Within r²SCAN, β-copper niobate (600 K) is found to have a cubic anharmonic force as a percentage of the harmonic force at classical thermal displacements of 21, a 4ph percentage of the scattering rate of heat-carrying modes of 14 and a 100 × κ_C/(κ_P + κ_C) of 33.
Within r²SCAN, CsCa(CO3)F in No. 189 (300 K) is found to have a cubic anharmonic force as a percentage of the harmonic force at classical thermal displacements of 14.
Within r²SCAN, La3O3S in No. 148 (600 K) is found to have a cubic anharmonic force as a percentage of the harmonic force at classical thermal displacements of 22, a 4ph percentage of the scattering rate of heat-carrying modes of 6 and a 100 × κ_C/(κ_P + κ_C) of 8.
zirconium dioxide (ZrO2) in No. 62 (300 K) was studied in r²SCAN, where its cubic anharmonic force as a percentage of the harmonic force at classical thermal displacements equals 12, its 4ph percentage of the scattering rate of heat-carrying modes equals 3 and its 100 × κ_C/(κ_P + κ_C) equals 2.
Sr2LaPtO6 in P21/c (at 600 K) was studied in r²SCAN, where its cubic anharmonic force as a percentage of the harmonic force at classical thermal displacements equals 21, its 4ph percentage of the scattering rate of heat-carrying modes equals 15 and its 100 × κ_C/(κ_P + κ_C) equals 35.
tristrontium silicate (Sr3SiO5) in No. 130 (600 K) was studied in r²SCAN, where its cubic anharmonic force as a percentage of the harmonic force at classical thermal displacements equals 21, its 4ph percentage of the scattering rate of heat-carrying modes equals 29 and its 100 × κ_C/(κ_P + κ_C) equals 53.
chalcopyrite BeGeN2 (600 K) was studied in r²SCAN, where its cubic anharmonic force as a percentage of the harmonic force at classical thermal displacements equals 17, its 4ph percentage of the scattering rate of heat-carrying modes equals 4 and its 100 × κ_C/(κ_P + κ_C) equals 1.
Within r²SCAN, TbScO3 in Pnma (at 300 K) is found to have a cubic anharmonic force as a percentage of the harmonic force at classical thermal displacements of 14, a 4ph percentage of the scattering rate of heat-carrying modes of 15 and a 100 × κ_C/(κ_P + κ_C) of 13.
CaNi(AsO4)(OH) in No. 19 (600 K) was studied in r2SCAN+U, where its cubic anharmonic force as a percentage of the harmonic force at classical thermal displacements equals 24, its 4ph percentage of the scattering rate of heat-carrying modes equals 12 and its 100 × κ_C/(κ_P + κ_C) equals 32.
Within r²SCAN, ramsdellite titanium dioxide in No. 62 (300 K) is found to have a cubic anharmonic force as a percentage of the harmonic force at classical thermal displacements of 14, a 4ph percentage of the scattering rate of heat-carrying modes of 11 and a 100 × κ_C/(κ_P + κ_C) of 9.
orthorhombic calcium hafnate in No. 62 (300 K) was studied in r²SCAN, where its cubic anharmonic force as a percentage of the harmonic force at classical thermal displacements equals 14, its 4ph percentage of the scattering rate of heat-carrying modes equals 11 and its 100 × κ_C/(κ_P + κ_C) equals 10.
Within r2SCAN+rVV10, In3AlAs4 in P-43m (at 600 K) is found to have a cubic anharmonic force as a percentage of the harmonic force at classical thermal displacements of 25, a 4ph percentage of the scattering rate of heat-carrying modes of 24 and a 100 × κ_C/(κ_P + κ_C) of 2.
Within r2SCAN+U, melilite-type Ba2MnGe2O7 (300 K) is found to have a cubic anharmonic force as a percentage of the harmonic force at classical thermal displacements of 17, a 4ph percentage of the scattering rate of heat-carrying modes of 13 and a 100 × κ_C/(κ_P + κ_C) of 18.
Within r2SCAN+rVV10, copper(II) hexafluoroantimonate (CuSb2F12) in No. 2 (300 K) is found to have a cubic anharmonic force as a percentage of the harmonic force at classical thermal displacements of 17, a 4ph percentage of the scattering rate of heat-carrying modes of 17 and a 100 × κ_C/(κ_P + κ_C) of 19.
InAlS3 in No. 36 (600 K) was studied in r2SCAN+rVV10, where its cubic anharmonic force as a percentage of the harmonic force at classical thermal displacements equals 25, its 4ph percentage of the scattering rate of heat-carrying modes equals 11 and its 100 × κ_C/(κ_P + κ_C) equals 6.
Within r²SCAN, Ca3FeN3 in No. 176 (600 K) is found to have a cubic anharmonic force as a percentage of the harmonic force at classical thermal displacements of 26, a 4ph percentage of the scattering rate of heat-carrying modes of 10 and a 100 × κ_C/(κ_P + κ_C) of 13.
Within r2SCAN+rVV10, PdSnSe3 in C2/m (at 600 K) is found to have a cubic anharmonic force as a percentage of the harmonic force at classical thermal displacements of 26, a 4ph percentage of the scattering rate of heat-carrying modes of 27 and a 100 × κ_C/(κ_P + κ_C) of 4.
Ca2CuAlO5 in No. 46 (600 K) was studied in r²SCAN, where its cubic anharmonic force as a percentage of the harmonic force at classical thermal displacements equals 24, its 4ph percentage of the scattering rate of heat-carrying modes equals 14 and its 100 × κ_C/(κ_P + κ_C) equals 33.
Within r²SCAN, CuRuF6 in No. 2 (600 K) is found to have a cubic anharmonic force as a percentage of the harmonic force at classical thermal displacements of 26, a 4ph percentage of the scattering rate of heat-carrying modes of 23 and a 100 × κ_C/(κ_P + κ_C) of 16.
magnesium chromite (MgCr2O4) in No. 227 (600 K) was studied in r2SCAN+U, where its cubic anharmonic force as a percentage of the harmonic force at classical thermal displacements equals 20, its 4ph percentage of the scattering rate of heat-carrying modes equals 8 and its 100 × κ_C/(κ_P + κ_C) equals 3.
Within r2SCAN+rVV10, Ba2MgSe3 in No. 62 (600 K) is found to have a cubic anharmonic force as a percentage of the harmonic force at classical thermal displacements of 28, a 4ph percentage of the scattering rate of heat-carrying modes of 13 and a 100 × κ_C/(κ_P + κ_C) of 18.